Calculations on Heusler TiNi2Ga with r2SCAN meta-GGA yield a cell volume (16 atoms) of 198.6 Å³ and a volume per atom of 12.41 Å³.